NaCaSbO4 [P4_122, tetragonal] / DFT-r2SCAN / unit cell volume 402.1 Å³ / number of formula units Z 4